Simulation summary

Q: What does PET-OMat-S (machine-learned potential) give for HfAuSn (space group F-43m) (remark: without LO-TO splitting)?
A: The highest-frequency Γ mode without LO–TO splitting is 135 1/cm.

Q: What does HSE06 give for monoclinic lanthanum niobium oxide (LaNb7O12) (space group P21/c)?
A: The carrier concentration n = p in the undoped material at 600 K is 3.1e+15 cm⁻³ and the carrier concentration n = p in the undoped material at 900 K is 3.1e+17 cm⁻³.

Task: estimate the r²SCAN+rVV10 result for cubic cesium ytterbium bromide (CsYbBr3) (space group Pm-3m).
Answer: principal component of the electric field gradient at the cesium site 0.00 ×10²¹ V/m², principal component of the electric field gradient at the ytterbium site 0.00 ×10²¹ V/m², principal component of the electric field gradient at the bromine site 7.45 ×10²¹ V/m², ηQ(Br) 0.00, size of the Br NMR quadrupolar coupling CQ 55.6 MHz and highest nuclear quadrupole resonance frequency of bromine 27.8 MHz

Task: estimate the r2SCAN result for monoclinic RbGa(SeO4)2 (space group C2/m).
Answer: average Bader charge of Rb 0.91 e, average Bader charge of Ga 2.12 e, average Bader charge of Se 3.01 e and average Bader charge of O -1.13 e